Calculated properties

C₁₇H₁₀AgF₅N₄O₂ (P1̄) | r2SCAN+rVV10 shifted to the HSE06 gap | optical absorption edge at 1 μm⁻¹ (direct transitions only) 3.02 eV | computed absorption onset relative to the band gap 0.20 eV | optical absorption edge at 10 μm⁻¹ (direct transitions only) 3.50 eV | α_dir(589 nm) 0.00 per μm | ideal solar cell efficiency for a 0.5 μm thick absorber with direct absorption only 4.4 %